{"compound": "AgMnS2", "space_group": "C2/m", "method": "DFT-r2SCAN", "remark": "has imaginary modes; without LO-TO splitting", "top zone-centre optical mode [1/cm]": 359}
{"compound": "MgPdSn", "space_group": "F-43m", "method": "DFT-r2SCAN", "plasma frequency [eV]": 7.6, "root mean square electron velocity on the Fermi surface [×10⁶ m/s]": 1.05, "spin-summed Fermi-level DOS [per eV per atom]": 0.42, "electron-phonon interaction constant λel-ph": 0.34, "transport electron-phonon coupling constant": 0.33, "λtr-weighted median phonon energy [meV]": 14}
{"compound": "Cu2WSe4", "space_group": "P-42m", "method": "r2SCAN+rVV10 shifted to the HSE06 gap", "n∞": 2.76, "high-frequency dielectric constant ε∞": 7.60, "refractive index n (λ = 589 nm)": 3.20, "long-wavelength Δn": 0.218, "double refraction for 589 nm light": 0.281, "energy at which direct absorption first reaches 1 per micrometre [eV]": 2.25}
{"compound": "Sr2RuHgO6", "space_group": "C2/m", "method": "PBEsol+DMFT", "calculated bandgap [eV]": 0.0}
{"compound": "Sc3Ga2", "space_group": "I4/mcm", "method": "DFT-r2SCAN", "Weiss temperature [K]": -9.8}
{"compound": "InSnF7", "space_group": "P2_1/c", "method": "DFT-r2SCAN", "Pugh ratio (K/G)": 1.55, "longitudinal acoustic velocity [km/s]": 4.65, "transverse speed of sound [km/s]": 2.74, "average sound velocity [km/s]": 3.03, "ΘD [K]": 381, "κph,min [W/mK]": 1.0}
{"compound": "Hf3RhPd2Al3", "space_group": "P-62m", "method": "DFT-r2SCAN", "L* (CIELAB colour)": 80, "colour parameter a*": 1, "CIE 1976 b* coordinate": 4, "CIE 1976 a,b chroma": 4}
{"compound": "Cu2SnSeS2", "space_group": "Cmc2_1", "system": "valence-band holes", "method": "r2SCAN+SOC", "remark": "The undoped crystal's own electrons and holes change the coefficient by 10 μV/K or more up to 10¹⁹ per cm³ at 300 K, up to 10²⁰ at 600 K and up to 10²⁰ at 900 K, and the second set's often at heavier doping and lower temperature too. Those values, of which some even have their sign reversed, hang on the gap, and on giving electrons and holes the same relaxation time. r2SCAN usually makes a gap too narrow. HSE06 gives these bands a gap of 0.60 eV", "absolute Seebeck coefficient S(T = 300 K) at doping level N = 1e+18 cm⁻³ [μV/K]": -50, "absolute Seebeck coefficient S(T = 300 K) at doping level N = 1e+19 cm⁻³ [μV/K]": 90, "absolute Seebeck coefficient S(T = 300 K) at doping level N = 1e+20 cm⁻³ [μV/K]": 179, "absolute Seebeck coefficient S(T = 300 K) at doping level N = 1e+21 cm⁻³ [μV/K]": 65}